{"compound": "Sc2Cr4Si3C3", "space_group": "C2/c", "method": "DFT-r2SCAN", "fractional change in magnetic moment per fractional change in volume": 3.59, "bulk modulus [GPa]": 140}
{"compound": "CoPt2Ge4", "space_group": "C2/m", "method": "DFT-r2SCAN", "fractional change in magnetic moment per fractional change in volume": 2.28, "bulk modulus [GPa]": 130}
{"compound": "Ni2Ca3", "space_group": "Cmmm, no. 65", "method": "DFT-r2SCAN", "fractional change in magnetic moment per fractional change in volume": 6.24, "bulk modulus [GPa]": 33.0}
{"compound": "Fe15Cr2Sm2", "space_group": "R-3m, no. 166", "method": "DFT-r2SCAN", "remark": "4f moments left out", "fractional change in magnetic moment per fractional change in volume": 0.60, "bulk modulus [GPa]": 133}
{"compound": "Co2CeGe2", "space_group": "I4/mmm, no. 139", "method": "DFT-r2SCAN", "fractional change in magnetic moment per fractional change in volume": 2.11, "bulk modulus [GPa]": 110}
{"compound": "MnMoY2Si2C", "space_group": "Cm, no. 8", "method": "DFT-r2SCAN", "fractional change in magnetic moment per fractional change in volume": 2.32, "bulk modulus [GPa]": 116}
{"compound": "InO2F4", "space_group": "C2/m, no. 12", "method": "r2SCAN+rVV10", "fractional change in magnetic moment per fractional change in volume": 0.49, "bulk modulus [GPa]": 72.8}
{"compound": "Er", "space_group": "P63/mmc", "experiment": "bulk modulus 44 GPa (hcp, equation of state fit)", "method": "DFT-r2SCAN", "remark": "4f moments left out", "fractional change in magnetic moment per fractional change in volume": 0.49, "bulk modulus [GPa]": 44.3}
{"compound": "SnCoFeHf", "space_group": "F-43m, no. 216", "method": "DFT-r2SCAN", "fractional change in magnetic moment per fractional change in volume": 1.93, "bulk modulus [GPa]": 148}
{"compound": "Ga4Rh2Mn", "space_group": "P4/mmm, no. 123", "method": "DFT-r2SCAN", "fractional change in magnetic moment per fractional change in volume": 0.96, "bulk modulus [GPa]": 143}
{"compound": "ZnFe2", "space_group": "Cmcm, no. 63", "method": "DFT-r2SCAN", "fractional change in magnetic moment per fractional change in volume": 0.72, "bulk modulus [GPa]": 146}
{"compound": "In2VHf3C2", "space_group": "P3m1, no. 156", "method": "DFT-r2SCAN", "fractional change in magnetic moment per fractional change in volume": 4.01, "bulk modulus [GPa]": 131}
{"compound": "Ga6Fe6Tm", "space_group": "Immm, no. 71", "method": "DFT-r2SCAN", "remark": "4f moments left out", "fractional change in magnetic moment per fractional change in volume": 1.13, "bulk modulus [GPa]": 126}
{"compound": "Al2CuMn", "space_group": "P4/mmm, no. 123", "method": "DFT-r2SCAN", "fractional change in magnetic moment per fractional change in volume": 1.19, "bulk modulus [GPa]": 114}
{"compound": "FeLa2C", "space_group": "Immm, no. 71", "method": "r2SCAN+rVV10", "fractional change in magnetic moment per fractional change in volume": 0.47, "bulk modulus [GPa]": 39.6}
{"compound": "Ca3La2Mg4", "space_group": "P-3m1", "method": "DFT-r2SCAN", "fractional change in magnetic moment per fractional change in volume": -2.92, "bulk modulus [GPa]": 27.9}